With r2SCAN+rVV10, we obtain for the platinum tin sulfide PtSnS4 (P2/m) a hull distance of 7 meV atom⁻¹, a cohesive energy per atom of 4.15 eV per atom, a volumetric mass density of 5.85 g/cc and a formation energy per atom including spin-orbit coupling of -0.498 eV per atom.

Calculations on AgHg2PO4 (Pbam) with r2SCAN meta-GGA yield a hull distance of 0.0 meV atom⁻¹, a cohesive energy per atom of 3.62 eV per atom, a volumetric mass density of 8.02 g/cc and a formation energy per atom including spin-orbit coupling of -1.306 eV per atom.

Calculations on Tl2C2O4 (P2_1/c) with r2SCAN meta-GGA yield a hull distance of 43 meV atom⁻¹, a cohesive energy per atom of 4.98 eV per atom, a volumetric mass density of 6.40 g/cc and a formation energy per atom including spin-orbit coupling of -1.089 eV per atom.

With r2SCAN+U, we obtain for Na3Tl3PuI8 (R-3m) a hull distance of 18 meV atom⁻¹ and a volumetric mass density of 5.22 g/cc.

Calculations on Li2PbGeBr6 (R3) with r2SCAN+rVV10 yield a hull distance of 30 meV atom⁻¹, a cohesive energy per atom of 3.08 eV per atom, a volumetric mass density of 4.61 g/cc and a formation energy per atom including spin-orbit coupling of -1.119 eV per atom.

With r2SCAN+U, we obtain for Pb2Cu7(AsO4)6 (P-1) a hull distance of 0.0 meV atom⁻¹, a volumetric mass density of 5.77 g/cc and a formation energy per atom including spin-orbit coupling of -1.251 eV per atom.

Calculations on the calcium manganese niobium oxide Ca2MnNbO6 (P2_1/c) with r2SCAN+U yield a hull distance of 7 meV atom⁻¹ and a volumetric mass density of 4.61 g/cc.

With r2SCAN+U, we obtain for V2O2F3 (P-1) a hull distance of 8 meV atom⁻¹ and a volumetric mass density of 4.19 g/cc.